DFT results

r²SCAN run on tetragonal ZrFe2Si2 [I4/mmm], Si 2p, reference: silicon, in space group 227 finished: core-electron binding energy (CEBE) measured from the Fermi level = 98.68 eV, BE shift = -0.11 eV, initial-state core-level shift = 0.12 eV, final-state contribution to the CLS = -0.22 eV
r²SCAN run on hexagonal zirconium monoxide, O 1s, reference: IrO2, in space group 136 finished: core-electron binding energy (CEBE) measured from the Fermi level = 531.88 eV, BE shift = 1.88 eV, initial-state core-level shift = 1.21 eV, final-state contribution to the CLS = 0.67 eV
r²SCAN run on tetragonal ScPd2In4 [P4/mmm], Sc 2p, reference: scandium, in space group 194 finished: core-electron binding energy (CEBE) measured from the Fermi level = 398.53 eV, BE shift = 0.23 eV, initial-state core-level shift = 0.28 eV, final-state contribution to the CLS = -0.06 eV
r²SCAN run on MoAlB MAB phase, Al 2p, reference: aluminium, in space group 225 finished: core-electron binding energy (CEBE) measured from the Fermi level = 72.55 eV, BE shift = -0.15 eV, initial-state core-level shift = -0.50 eV, final-state contribution to the CLS = 0.34 eV
r²SCAN run on G-phase Ti6Ni7Al16, Ti 2p, reference: titanium, in space group 194 finished: core-electron binding energy (CEBE) measured from the Fermi level = 453.93 eV, BE shift = 0.13 eV, initial-state core-level shift = 0.17 eV, final-state contribution to the CLS = -0.04 eV
r²SCAN run on trigonal platinum ditelluride [P-3m1], Te 3d, reference: NiTe2, in space group 164 finished: core-electron binding energy (CEBE) measured from the Fermi level = 573.05 eV, BE shift = 0.43 eV, initial-state core-level shift = 0.35 eV, final-state contribution to the CLS = 0.08 eV
r²SCAN run on AlV2O4 [I41/amd], Al 2p core level, reference: aluminium, in space group 225 finished: core-electron binding energy (CEBE) measured from the Fermi level = 74.09 eV, BE shift = 1.39 eV, initial-state core-level shift = -0.22 eV, final-state contribution to the CLS = 1.61 eV
r²SCAN run on B2 MnZn [Pm-3m], Mn 2p, reference: ferromagnetic MnP, in space group 62 finished: core-electron binding energy (CEBE) measured from the Fermi level = 638.93 eV, BE shift = 0.23 eV, initial-state core-level shift = 0.06 eV, final-state contribution to the CLS = 0.18 eV